Calculated properties

crystal, space group, method, result
C₁₂H₁₀N₂S₆, P-1, r2SCAN+rVV10, energy above hull 314 meV/atom; cohesive energy 4.65 eV/atom; density 1.64 g/cm³
Fr₂B₁₂H₁₂, Fm-3, r2SCAN, energy above hull 0.0 meV/atom; density 2.59 g/cm³; formation energy with spin-orbit coupling -0.415 eV/atom
FrLi₂I₃, P-4m2, r2SCAN+rVV10, energy above hull 9 meV/atom; density 4.54 g/cm³; formation energy with spin-orbit coupling -1.470 eV/atom
Mg₄MnTe₄Se, I-4, r2SCAN+rVV10, energy above hull 21 meV/atom; cohesive energy 3.35 eV/atom; density 3.92 g/cm³; formation energy with spin-orbit coupling -0.996 eV/atom
Sr₄NCl₅, C2/m, r2SCAN+rVV10, energy above hull 89 meV/atom; cohesive energy 4.28 eV/atom; density 3.25 g/cm³
TlU(AsO4)2, P-3m1, r2SCAN+U, energy above hull 37 meV/atom; density 5.45 g/cm³
C₁₇H₁₆O₃, P2₁, r2SCAN+rVV10, energy above hull 211 meV/atom; cohesive energy 5.06 eV/atom; density 1.37 g/cm³
RePCl₉, P-1, r2SCAN+rVV10, energy above hull 0.0 meV/atom; cohesive energy 3.04 eV/atom; density 3.27 g/cm³; formation energy with spin-orbit coupling -0.907 eV/atom
LiPaN2, I41/amd, r2SCAN, energy above hull 0.0 meV/atom; cohesive energy 5.99 eV/atom; density 7.93 g/cm³; formation energy with spin-orbit coupling -1.631 eV/atom
Pb2SeI2, R-3m, r2SCAN+rVV10, energy above hull 8 meV/atom; cohesive energy 3.06 eV/atom; density 6.80 g/cm³; formation energy with spin-orbit coupling -0.604 eV/atom
KNaLaTaO₅, P4/nmm, r2SCAN, energy above hull 0.0 meV/atom; cohesive energy 6.11 eV/atom; density 5.51 g/cm³; formation energy with spin-orbit coupling -2.995 eV/atom
Mn(HSO₄)₂·H₂O, P2₁/c, r2SCAN+U+rVV10, energy above hull 0.0 meV/atom; density 2.74 g/cm³
Ba4As2Se, Fd-3m, r2SCAN+rVV10, energy above hull 126 meV/atom; cohesive energy 4.06 eV/atom; density 4.08 g/cm³
K₃Sr₂NpO₆, C2/m, r2SCAN, energy above hull 0.0 meV/atom; cohesive energy 4.97 eV/atom; density 4.94 g/cm³; formation energy with spin-orbit coupling -2.687 eV/atom
LiTiCoH₆, F-43m, r2SCAN, energy above hull 46 meV/atom; cohesive energy 3.06 eV/atom; density 3.32 g/cm³
Gd₃FeO₆, Cmc2₁, r2SCAN+U, energy above hull 9 meV/atom; density 7.45 g/cm³